According to DFT (PBEsol), ordered Sc0.5Ga0.5N (P3m1) (-3% (0001) biaxial strain) has a calculated smallest direct gap of 2.591 eV.

According to r2SCANh, ordered Hf0.5Zr0.5O2 (P-4m2) has a calculated least direct gap of 5.85 eV, a density of 8.31 g/cm³ and an energy above competing phases of 37 meV/atom.